First-principles data

compound, space group, theory, result
Bi2Te3-type In2Te3, -, rev-vdW-DF2, "cell volume V (hexagonal axes, 15 atoms) 461.7 Å³"
LaGaO3, "Imma, orthorhombic", PET-MAD-S 1.6 (machine-learned potential), volume of the unit cell (20 atoms) 235.3 Å³
LaRu2Si2, I4/mmm, DFT (PBEsol), unit cell volume 173.6 Å³; number of formula units Z 2; volume per atom 17.36 Å³
Mn2C, "P63/mmc, hexagonal", revTPSS, conventional cell volume (6 atoms) 51.73 Å³; volume per atom 8.621 Å³